Computed values

crystal; symmetry; functional; remark; unit cell volume [Å³]; number of formula units Z; volume per atom [Å³]
Mg5La6Ag; Cmmm; PET-OMAD-S (machine-learned potential); doubtful: it relaxed to a cell whose proportions differ from the given one's by over 8%; 701.5; 2; 29.23